Computed values

Compound & Symmetry & System & Method & Result \\
\hline
GaMn3C & Pm-3m, cubic & - & r2SCAN meta-GGA & optical reflectivity R at 450 nm 47 %; optical reflectivity R at 550 nm 48 %; optical reflectivity R at 633 nm 52 %; optical reflectivity R at 650 nm 53 % \\
AuAlSe2 & P42/m & at 600 K & r²SCAN+rVV10 & κ_lat 1.2 W/(m·K); kL (no isotope scattering) 1.2 W/(m·K); phonon thermal conductivity for a grain size of 100 nm 0.98 W/(m·K); lattice contribution to the thermal diffusivity 0.78 mm²/s; volumetric heat capacity at constant volume 1.48 MJ/(m³ K); anharmonic linewidth/frequency (heat-capacity-weighted, %) 4.4 \\
Ta2Bi4PbO11Te & Pmc21, orthorhombic & - & r2SCAN meta-GGA & modulus of rigidity 47 GPa; Young's modulus 114 GPa \\
Mg2Ca2As2O & I4/mmm, tetragonal & 600 K & r2SCAN meta-GGA & κph ∥ a 4.3 W/(m·K); lattice contribution to the b-axis thermal conductivity 4.3 W/(m·K); phonon thermal conductivity parallel to c 2.3 W/(m·K) \\